Calculated properties

HfTiO4 (P2/c) | DFT-PBEsol | volume of the conventional unit cell 151.4 Å³ | number of atoms in the cell 12 | volume per atom 12.62 Å³
Ba₅Sb₄O₁₅ (P3̄m1, no. 164) | DFT-r2SCAN | cell volume (24 atoms) 345.9 Å³
YRhP (P-62m) | DFT-r2SCAN | unit cell volume 153.9 Å³ | number of atoms in the cell 9
Mg₂Cd₃S₄Te (R3m, no. 160) | DFT-HSE06 | cell volume V (hexagonal axes) 791.0 Å³ | number of atoms in the cell 30